- a-Si$_{0.69}$Ta$_{0.31}$O$_{1.336}$N$_{0.546}$: a learned potential density ρ 4.206 g/cm3, atomic number density 69.842 atoms/nm³, mean cationic coordination number 4.317
- Au$_3$LaSr in Cmcm: DFT-r2SCAN real part of the dielectric function at 633 nm -5.0, absorptive part ε$_2$ of the complex permittivity for 633 nm light 11
- C₁₀H₈AgN₂O₁₀V₄ in #2: r2SCAN+rVV10 mean Bader atomic volume of silver 23.1 Å³, mean Bader atomic volume of vanadium 7.4 Å³, mean Bader atomic volume of carbon 9.6 Å³, mean Bader atomic volume of oxygen 16.1 Å³, mean Bader atomic volume of nitrogen 12.3 Å³, mean Bader atomic volume of hydrogen 5.5 Å³
- RaCrS2 in P4/nmm: r2SCAN+rVV10 DOS at the Fermi level (SOC included) 0.10 per eV per atom
- Ca$_3$Sr$_2$Ba$_4$ in C2/m: DFT-r2SCAN bulk modulus K 11 GPa
- Co$_7$Fe$_3$ in C2/m: DFT-r2SCAN N_3d(E$_F$) of Fe in states/(eV·Fe atom) 0.48, N_3d(E$_F$) of Co in states/(eV·Co atom) 0.66
- GaSr$_2$BaO$_4$F in I4/mcm, p-type carriers: HSE06 with spin–orbit coupling peak τ-scaled power factor σS²/τ at 300 K 15 ×10¹⁰ W/(m K² s), peak τ-scaled power factor σS²/τ at 600 K 21 ×10¹⁰ W/(m K² s), peak τ-scaled power factor σS²/τ at 900 K 22 ×10¹⁰ W/(m K² s)
- HfAgKTe$_2$Se in P2$_1$/m, Ba-for-K substitution (Ba$_{K}$), in the growth that favours it most: r2SCAN+rVV10 with HSE06 band edges defect formation energy of the +1 charge state for E$_F$ at the valence band edge 0.15 eV, defect formation energy of the 0 charge state for E$_F$ at the valence band edge 0.73 eV
- Cs2CrF6 in Fm-3m: r2SCAN+U vibrational Helmholtz free energy at 50 K 43 meV/atom, vibrational Helmholtz free energy at 100 K 38 meV/atom, vibrational Helmholtz free energy at 200 K 18 meV/atom, vibrational Helmholtz free energy at 298 K -11 meV/atom, vibrational Helmholtz free energy at 600 K -141 meV/atom, vibrational Helmholtz free energy at 1000 K -371 meV/atom
- In$_4$Cu$_2$SbPSe$_4$ in C222: DFT-PBEsol lowest zone-center optical phonon frequency (negative if imaginary) 40.44 cm⁻¹
- In$_3$Hf$_4$ in P6/mmm: DFT-r2SCAN Drude plasma energy ħΩ_p 3.53 eV, root-mean-square Fermi velocity 6.10 ×10⁵ m/s, ρλ 25.2 ×10⁻¹⁶ Ω m², minimum plasma frequency 2.57 eV, max. plasma freq. 4.93 eV, best-axis ρλ 13.0 ×10⁻¹⁶ Ω m²
- amorphous Si80Mg15B5 oxynitride with 18% N: r2SCAN with HSE06's shift (remark: a learned potential made the glass) computed band gap energy by the Tauc method 5.606 eV, refractive index (633 nm) 1.612